Calculated properties

CdZnS (Cd content 25%) [P6_3mc, no. 186], random solid solution / r2SCAN+rVV10 / average volume per atom 21 Å³/atom
CsCuPS4 [I4/mcm] / r2SCAN+rVV10 / ⟨q_Bader⟩(Cs) 0.84 e / ⟨q_Bader⟩(Cu) 0.72 e / ⟨q_Bader⟩(P) 1.60 e / ⟨q_Bader⟩(S) -0.79 e
Ta4SiTe4 [Pbam, no. 55], V_Si^0, Si-rich / r2SCAN+rVV10 / formation enthalpy 5.1 eV
Sn2TiZr2Se10 [P3m1, no. 156] / r2SCAN+rVV10 / a-axis length 3.766 Å / lattice parameter c 30.91 Å / density ρ 5.500 g cm⁻³ / ⟨d_NN⟩ 2.675 Å
Zn3CaO4 [Cm, no. 8], O_i, in the growth that favours it most / r2SCAN with HSE06 band edges (remark: further charges may be stable) / energy of formation for net charge 0 with the electron chemical potential at the VBM 1.72 eV / energy of formation for net charge -1 with the electron chemical potential at the VBM 4.12 eV / energy of formation for net charge -2 with the electron chemical potential at the VBM 6.41 eV
NaZnSO4F [C2/c, no. 15] / r²SCAN / total magnetic moment per atom 0.0 μB per atom
Fe3Co [R-3m, no. 166] / MACE-MPA-0 (machine-learned potential) / enthalpy of formation 0.0 eV atom⁻¹
Zn0.943Pb0.057Te [F-43m, no. 216], random solid solution / HSE / theoretical bandgap energy 1.9 eV